[r2SCAN] ZnCdHg2Te4 in P-42m: formation energy = -0.37 eV/atom